DFT results

r²SCAN predicts that ordered Sr0.5Ca0.5S in R-3m, no. 166 ((10-10) plane strained biaxially by +2%) has an E(ε) − E(0) of 6.666 meV/atom and a mean biaxial stress (tension positive) of 2.141 GPa.